First-principles data

## ZrHf7Si8 (Pmmm)
PET-MAD-S 1.6 (machine-learned potential) results
volume of the unit cell: 282.5 Å³
number of formula units Z: 1

## CaInFeF6 (P312)
HSE06 hybrid DFT results
volume of the unit cell: 165.4 Å³
number of formula units Z: 1

## MgCd2HgS4 (P3m1)
HISS+SOC results
volume of the unit cell: 195.6 Å³
number of formula units Z: 1

## Lu2CdSe4 (Fd-3m)
PET-OMat-S (machine-learned potential) results
volume of the unit cell (Z = 8): 1578 Å³

## YBC5 (Amm2)
r2SCAN meta-GGA results
volume of the unit cell: 137.8 Å³
number of atoms in the cell: 14

## NpB12H12 (P1)
r2SCAN meta-GGA results
volume of the unit cell (100 atoms): 933.0 Å³

## Sm2O3 (P-3m1)
r2SCAN meta-GGA results
volume of the unit cell (Z = 1): 72.26 Å³

## Gd4Fe3CoSi4 (I-42m)
DFT (PBEsol) results
volume of the unit cell (Z = 2): 415.3 Å³

## VMo4Rh5 (Pmmm)
r2SCAN meta-GGA results
volume of the unit cell: 142.8 Å³
number of formula units Z: 1

## NaSnF2Br (P21/m)
HSE06 hybrid DFT results
volume of the unit cell: 213.0 Å³
number of atoms in the cell: 10

## Ca2PbI6 (C2/m)
r2SCAN+rVV10 results
volume of the unit cell: 742.6 Å³
number of atoms in the cell: 18

## CaCu2H4 (P4/mmm)
r2SCAN meta-GGA results
volume of the unit cell: 81.20 Å³
number of formula units Z: 1
volume per atom: 11.60 Å³

## Al5C3N (P63mc)
r2SCAN meta-GGA results
volume of the unit cell (Z = 2): 202.7 Å³

## LuScO3 (R-3)
r2SCAN meta-GGA results
volume of the unit cell (hexagonal axes, Z = 6): 378.0 Å³

## Ga2Al2P3Sb (R3m)
DFT (PBEsol) results
volume of the unit cell (hexagonal axes): 534.6 Å³
number of formula units Z: 3
volume per atom: 22.27 Å³

## ZrTiTa4Si12 (P2)
PET-MAD-S 1.6 (machine-learned potential) results
volume of the unit cell (18 atoms): 261.3 Å³

## Ag2GaAlO4 (Pc)
DFT (PBEsol) results
volume of the unit cell (16 atoms): 207.6 Å³

## inverse spinel Co2SnO4 (Imma)
PBE+U results
volume of the unit cell: 335.4 Å³
number of atoms in the cell: 28

## PtNi4Al5 (P4/mmm)
DFT (PBEsol) results
volume of the unit cell: 122.5 Å³
number of atoms in the cell: 10

## Ba2LiO3 (Immm)
MACE-MPA-0 (machine-learned potential) results
volume of the unit cell (12 atoms): 211.0 Å³
volume per atom: 17.59 Å³

## CsCl-type TlI (Pm-3m)
DFT-LDA results
volume of the unit cell (2 atoms): 66.86 Å³

## PtSn4 (Ccce)
MS-B86bl results
volume of the unit cell: 474.6 Å³
number of atoms in the cell: 20
volume per atom: 23.73 Å³

## BiSbSe2Te (R3m)
DFT-LDA results
volume of the unit cell (hexagonal axes): 422.5 Å³
number of formula units Z: 3

## Co3Sc2F15 (P2/m)
r2SCAN+U results
volume of the unit cell (20 atoms): 306.4 Å³